Computed values

compound & symmetry & theory & remark & result \\
\hline
SnGeO$_4$ & #14 & PET-MAD-S 1.6 (machine-learned potential) & - & unit cell volume (12 atoms) 127.6 Å³ \\
SrPtIn2 & Cmcm & r2SCAN & - & unit-cell volume (Z = 4) 393.1 Å³ \\
Ag2In3 & P-3m1 & PBEsol & - & volume of the conventional unit cell (5 atoms) 111.3 Å³ \\
beta-MoB & - & PBEsol & - & unit-cell volume 81.31 Å³; number of atoms in the cell 8 \\
C$_{10}$H$_{16}$N$_2$O$_2$ & #2 & rVV10 & - & conventional cell volume (Z = 1) 241.9 Å³ \\
YBiSe & P4/nmm & r2SCAN+rVV10 & - & unit cell volume (Z = 2) 160.1 Å³ \\
Lu2Si2O7 & C2/m & optB88-vdW & - & unit cell volume (22 atoms) 279.3 Å³ \\
Ta$_3$W$_3$Ru$_2$ & #71 & HSE06 & - & cell volume V (16 atoms) 255.3 Å³ \\
Mo$_3$Ge$_2$Si$_4$ & #71 & r2SCAN & - & unit cell volume 250.6 Å³; number of atoms in the cell 18 \\
BaAl$_3$Si & #107 & r2SCAN & - & conventional cell volume (10 atoms) 224.8 Å³; volume per atom 22.48 Å³ \\
RuO2 & P42/mnm & PBE & - & unit cell volume (Z = 2) 64.45 Å³ \\
HfZrO$_4$ & #125 & PBEsol & - & unit-cell volume (12 atoms) 131.0 Å³ \\
AlInAsSb & #25 & PET-OMAD-S+D3(BJ) (machine-learned potential) & - & unit cell volume 110.1 Å³; number of formula units Z 1 \\
LaH$_2$I & #164 & r2SCAN+D3(BJ)+SOC & - & volume of the unit cell 166.3 Å³; number of formula units Z 2 \\
La$_2$FeIr$_4$Si$_3$ & #115 & PET-OMat-S (machine-learned potential) & not the ground state & cell volume (10 atoms) 177.4 Å³ \\
NiPd & I41/amd & PET-OMat-S (machine-learned potential) & - & volume of the unit cell (8 atoms) 105.6 Å³ \\